Li3MnPtO6 (space group C2); r²SCAN; formation energy -1.65 eV/atom
ordered SrMg2In0.5GaAl0.5N4 (space group P2/m); r²SCAN; net magnetic moment 0.00 μB/atom
Hf2Cu3Ga4 (space group Cmce); r²SCAN; absorption of a small sphere in water (400 to 700 nm) 16 μm²/μm³; absorption of a small sphere in water (700 to 1350 nm) 5.1 μm²/μm³
intermetallic Zn5Al4 (space group I4/mmm); r²SCAN; mean Bader basin volume (Zn) 16.1 Å³; mean Bader basin volume (Al) 14.2 Å³